First-principles data

Q: What does DFT (PBEsol) give for KTa2Se4 in Pm?
A: The net magnetisation is 0.00 μB per formula unit.

Task: estimate the DFT (r2SCAN) result for Ru3Al2Si in Immm.
Answer: net magnetisation 0.00 μB per formula unit

Task: estimate the r2SCAN+U+rVV10 result for UTiI6 in C2/m.
Answer: net magnetisation 4.0 μB per formula unit

Q: What does r2SCAN+U give for Ba2YCu2F11 in P32?
A: The net magnetisation is 0.00 μB per formula unit.

Q: What does r2SCAN+U give for Ni6FeO7 in C2/c?
A: The net magnetisation is 0.00 μB per formula unit.

Q: What does r2SCAN+rVV10 give for CaLaO2(O2) in Cm (remark: the magnetic order is undecided)?
A: The net magnetisation is 1.00 μB per formula unit.

Q: What does r2SCAN+rVV10 give for Al2Se2S in Cc?
A: The net magnetisation is 0.00 μB per formula unit.

Q: What does DFT (PBEsol) give for Cr3Pd7 in C2/m (remark: not the ground state)?
A: The net magnetisation is 8.86 μB per formula unit.

Q: What does DFT (PBEsol) give for rhombohedral EuOF (remark: other calculations of this phase find no net moment)?
A: The net magnetisation is 6.0 μB per formula unit.

Q: What does DFT (PBEsol) give for Er3Sb2Te in P-3m1 (remark: another spin order may be lower)?
A: The net magnetisation is 7.73 μB per formula unit.

Q: What does mBEEF give for BaLaCoRuO6 in I-4 (remark: another spin order may be lower)?
A: The net magnetisation is 6.0 μB per formula unit.

Task: estimate the PBEsol+SOC result for TiMnRuAl in F-43m (remark: other calculations of this phase find no net moment).
Answer: net magnetisation 1.94 μB per formula unit